- CuO2 (P42/mnm): LDA (VWN) (remark: doubtful: it includes the strain energy of another functional's geometry) total-energy difference E − E_Cmcm -70.59 meV atom⁻¹